Computed values

## AuErSrSe3 [No. 63], H(i)
the study of a defect (r2SCAN+rVV10, against HSE06's band edges) results
formation energy of interstitial H⁺ at the valence-band top: 1.00 eV
defect's formation energy in mid-gap, under the growth that favours it: 2.00 eV